Simulation summary

Crystal & Symmetry & Case & Theory & Remark & Result \\
\hline
Ca3AlP3 & P21/c & - & r2SCAN & - & shear modulus 32.2 GPa; Young's modulus 80.8 GPa; Poisson ratio 0.25; density 2.44 g/cm³; hydrostatic bulk modulus 54.2 GPa; universal anisotropy index 0.21 \\
monoclinic AcHCl2 & P21/m & - & r2SCAN with spin–orbit coupling & - & r2SCAN gap with the coupling 4.59 eV \\
C8H8N2O2 & P-1 & - & r2SCAN+rVV10 & - & electrons per atom (filled shells, N 2p) 2.3; band centre from the valence band top (filled shells, N 2p) -6.51 eV \\
PbGe3 & R-3m & - & r2SCAN & - & volume 27.2 Å³/atom \\
orthorhombic KGdMnSe3 & Cmcm & - & r2SCAN+rVV10 & - & electron density of states mass 4.6 m_e; effective density of conduction states at 300 K 2.4e+20 per cm³; distance to the next conduction band of its spin 0.01 eV; hole mass 2.4 m_e; hole density of states mass 4.4 m_e; effective density of valence states at 300 K 2.3e+20 per cm³ \\
monoclinic K3PaSn2S6 & C2/m & Pa_Sn, Δμ at the growth limit of lowest defect ΔHf & r2SCAN+rVV10 with HSE06 band edges & further charges may be stable & formation energy with Fermi level in mid gap 0.99 eV \\
LSO (Lu2SiO5) & - & Zr_Lu, 8f site at (0.14, 0.12, 0.84), most favorable growth conditions for the defect & r2SCAN with HSE06 band edges & - & formation energy with Fermi level at valence band top (charge +1) -3.88 eV; formation energy with Fermi level at valence band top (charge 0) 1.41 eV; formation energy with Fermi level at valence band top (charge -1) 7.52 eV \\
orthorhombic Ca5ScZn6 & Cmmm & - & r2SCAN & - & field gradient Vzz (Sc) 0.61 ×10²¹ V/m²; field gradient's asymmetry (Sc) 0.39; quadrupole coupling size (Sc) 3.24 MHz; highest NQR line (Sc) 0.683 MHz \\
Hf6PdTe2 & P-62m & - & r2SCAN & - & interband ε2 (3 eV) 15; interband ε2 (5 eV) 9.4 \\
orthorhombic Na2UO4 & Pbam & - & r2SCAN & - & computed least direct gap 2.15 eV; computed band gap with spin-orbit coupling 1.86 eV \\
cubic Zr2Pt6B & Fm-3m & - & SevenNet-l3i5 (machine-learned potential) & - & volume 15.9 Å³/atom \\
Ca2Ge3O8 & C2/m & at 600 K & r2SCAN & - & cubic forces at classical thermal displacements percent of harmonic 18; four phonon percent of heat carrying phonons scattering 11; tunnelling percent of conductivity 19 \\